First-principles data

r2SCAN+rVV10 run on Cu3Au-type Pt3Ni (remark: doubtful: the run may have ended in a false, metastable or unconverged electronic or spin state; other calculations of this phase find no net moment) finished: magnetic moment = 1.74 μB/formula unit
r²SCAN run on Na2LiCuAl4Si2 (I4/mmm) finished: magnetic moment = 0.00 μB/formula unit
GGA-PBEsol run on La2FeAlO6 (I4/m) (remark: not the ground state) finished: magnetic moment = 5.0 μB/formula unit
r²SCAN run on BaSrMgSi2O7 (P21) finished: magnetic moment = 0.00 μB/formula unit
AM05 run on Hf3FeRh2 (P4/mmm) (remark: doubtful) finished: magnetic moment = 0.75 μB/formula unit
r²SCAN run on V4Ni2ZnB4 (Immm) finished: magnetic moment = 0.00 μB/formula unit
HSE06+D3 run on UO2I2 (Cmmm) finished: magnetic moment = 0.00 μB/formula unit
r²SCAN run on Sc3Si5 (P-62m) finished: magnetic moment = 0.00 μB/formula unit
r2SCAN+U+rVV10 run on MnHPO3·H2O (Cc) finished: magnetic moment = 0.00 μB/formula unit
r²SCAN run on La2B3N3 (P-62m) finished: magnetic moment = 0.00 μB/formula unit
rev-vdW-DF2 run on VSn2PtS8 (P-3m1) (remark: another spin order may be lower) finished: magnetic moment = 1.02 μB/formula unit
r2SCAN+U run on BaCuB2O5 (C2) (remark: the magnetic order is undecided) finished: magnetic moment = 1.00 μB/formula unit
r²SCAN run on MgNi11 (Immm) finished: magnetic moment = 7.3 μB/formula unit
r2SCAN+rVV10 run on NiAs-type TiTe (remark: the magnetic order is undecided) finished: magnetic moment = 0.07 μB/formula unit
r²SCAN run on TiFe5Co6 (Cmmm) finished: magnetic moment = 24.80 μB/formula unit
r²SCAN run on V3Ge (P63/mmc) (remark: another spin order may be lower) finished: magnetic moment = 1.06 μB/formula unit